{"formula": "monoclinic TlSbSe2", "sg": "P2_1/m, monoclinic", "xc": "r2SCAN+rVV10", "volume of the conventional unit cell [Å³]": 224.9, "number of formula units Z": 2}
{"formula": "trigonal V5Li2F12", "sg": "P312, trigonal", "xc": "DFT (PBE)", "volume of the conventional unit cell [Å³]": 226.1, "number of formula units Z": 1, "volume per atom [Å³]": 11.90}
{"formula": "monoclinic NbKOCl4", "sg": "C2, monoclinic", "xc": "r2SCAN+rVV10", "volume of the conventional unit cell [Å³]": 330.7, "number of formula units Z": 2}
{"formula": "monoclinic MoRu2", "sg": "C2/c, monoclinic", "xc": "DFT (PBE)", "volume of the conventional unit cell [Å³]": 173.2, "number of atoms in the cell": 12}
{"formula": "hexagonal Cd3Sc", "sg": "P6_3/mmc, hexagonal", "xc": "SevenNet-0 (machine-learned potential)", "volume of the conventional unit cell (8 atoms) [Å³]": 173.9}
{"formula": "TiTaN2", "sg": "P-3m1", "xc": "r2SCAN meta-GGA", "volume of the conventional unit cell (4 atoms) [Å³]": 41.17}
{"formula": "hexagonal V3CoS8", "sg": "P6_3mc, hexagonal", "xc": "r2SCAN meta-GGA", "volume of the conventional unit cell (24 atoms) [Å³]": 415.9, "volume per atom [Å³]": 17.33}
{"formula": "tetragonal Tl2TeBr6", "sg": "P4/mnc, tetragonal", "xc": "r2SCAN+rVV10", "volume of the conventional unit cell [Å³]": 582.3, "number of formula units Z": 2}
{"formula": "orthorhombic CaBa3O4", "sg": "Cmmm, orthorhombic", "xc": "r2SCAN meta-GGA", "volume of the conventional unit cell [Å³]": 310.8, "number of formula units Z": 2}
{"formula": "orthorhombic Co4Zr2ScGe2Si2", "sg": "Immm, orthorhombic", "xc": "r2SCAN meta-GGA", "volume of the conventional unit cell [Å³]": 319.2, "number of atoms in the cell": 22}
{"formula": "tetragonal Y2Sb", "sg": "P4/nmm, tetragonal", "xc": "rMS-RPBEl", "volume of the conventional unit cell (Z = 2) [Å³]": 171.3}
{"formula": "tetragonal ZnCdTe2", "sg": "I-42d, tetragonal", "xc": "Stillinger-Weber (force field)", "volume of the conventional unit cell [Å³]": 497.0, "number of atoms in the cell": 16}
{"formula": "hexagonal CuZnSr2As2", "sg": "P-6m2, hexagonal", "xc": "WC", "volume of the conventional unit cell [Å³]": 136.3, "number of formula units Z": 1, "volume per atom [Å³]": 22.72}
{"formula": "rhombohedral AlGa3As4", "sg": "R3m, rhombohedral", "xc": "PBE0", "volume of the conventional unit cell (hexagonal axes) [Å³]": 549.2, "number of formula units Z": 3, "volume per atom [Å³]": 22.88}
{"formula": "hexagonal SiO2", "sg": "P6_222, hexagonal", "xc": "DFT (PBE)", "volume of the conventional unit cell [Å³]": 125.7, "number of formula units Z": 3}
{"formula": "Mn2Fe2CoNi3", "sg": "P4mm", "xc": "SevenNet-0 (machine-learned potential)", "volume of the conventional unit cell (Z = 1) [Å³]": 87.00, "volume per atom [Å³]": 10.88}
{"formula": "hexagonal SnCu5La", "sg": "P6_3/mmc, hexagonal", "xc": "r2SCAN meta-GGA", "volume of the conventional unit cell [Å³]": 450.2, "number of formula units Z": 4}
{"formula": "fluorite-type In2Pt", "xc": "PET-MAD-S 1.6 (machine-learned potential)", "volume of the conventional unit cell (12 atoms) [Å³]": 263.1, "volume per atom [Å³]": 21.92}
{"formula": "orthorhombic Al4AsSb3", "sg": "Amm2, orthorhombic", "xc": "revTPSS", "volume of the conventional unit cell [Å³]": 444.7, "number of formula units Z": 2, "volume per atom [Å³]": 27.80}
{"formula": "trigonal AlMn8NbHf2", "sg": "P3m1, trigonal", "xc": "r2SCAN meta-GGA", "volume of the conventional unit cell (12 atoms) [Å³]": 179.2}
{"formula": "monoclinic WNbS2Se2", "sg": "Pm, monoclinic", "xc": "rVV10", "volume of the conventional unit cell [Å³]": 249.4, "number of atoms in the cell": 12}
{"formula": "monoclinic NbTiHf", "sg": "C2/m, monoclinic", "xc": "r2SCAN meta-GGA", "volume of the conventional unit cell [Å³]": 231.4, "number of atoms in the cell": 12}
{"formula": "monoclinic Ni2Pt3", "sg": "C2/m, monoclinic", "xc": "r2SCAN meta-GGA", "volume of the conventional unit cell [Å³]": 136.4, "number of atoms in the cell": 10}
{"formula": "orthorhombic perovskite ZrCaO3", "xc": "r2SCAN+rVV10", "volume of the conventional unit cell (20 atoms) [Å³]": 256.0, "volume per atom [Å³]": 12.80}